DFT results

PdRuIrNiSi8 (space group P2/m, #10)
functional: DFT-r2SCAN
unit cell volume (Z = 1): 176.9 Å³

RhRu3 (space group P6_3/mmc, #194)
functional: SevenNet-l3i5 (machine-learned potential)
cell volume V (8 atoms): 111.9 Å³

Cu3ScGeSe4 (space group P-43m, #215)
functional: DFT-r2SCAN
unit cell volume (Z = 1): 208.1 Å³

Zr8C7Te2 (space group P-3m1, #164)
functional: DFT-r2SCAN
unit cell volume: 267.2 Å³
number of atoms in the cell: 17

rock-salt HfN (space group Fm-3m)
functional: DFT (LDA)
conventional cell volume (Z = 4): 89.03 Å³

GaSi3P (space group Pmn2_1, #31)
functional: DFT-r2SCAN
cell volume: 404.0 Å³
number of formula units Z: 4
volume per atom: 20.20 Å³

CsRbSrS2O8 (space group R3m, #160)
functional: DFT-r2SCAN
unit cell volume (hexagonal axes, Z = 3): 619.1 Å³

Li4UO5 (space group I4/m, #87)
functional: DFT-r2SCAN
volume of the conventional unit cell (Z = 2): 198.6 Å³

Ti5Ga3 (space group I4/mcm, #140)
functional: MACE-MPA-0 (machine-learned potential)
unit-cell volume (Z = 4): 516.7 Å³
volume per atom: 16.15 Å³

zinc-blende GaSb
functional: PET-OMAD-S+D3(BJ) (machine-learned potential)
volume of the unit cell: 219.9 Å³
number of formula units Z: 4
volume per atom: 27.49 Å³

Th6Mn23 (space group Fm-3m, #225)
functional: DFT-r2SCAN
volume of the conventional unit cell (116 atoms): 2126 Å³

Ag15AuHg3In5 (space group C2/m, #12)
functional: DFT-r2SCAN
unit cell volume: 1816 Å³
number of formula units Z: 4
volume per atom: 18.92 Å³

Sr24W7MoO48 (space group P-1, #2)
functional: r2SCANh
unit cell volume: 1135 Å³
number of formula units Z: 1

Y3NiAl3Ge2 (space group P-62m)
functional: MACE-MPA-0 (machine-learned potential)
unit cell volume (Z = 1): 176.4 Å³

K4Na2AsBi (space group P-6m2, #187)
functional: PET-MAD-S 1.6 (machine-learned potential)
unit cell volume (8 atoms): 287.5 Å³
volume per atom: 35.94 Å³

AgGa4AlS8 (space group P-42m)
functional: TM
remark: doubtful: the cell isn't fully relaxed
unit cell volume (14 atoms): 294.7 Å³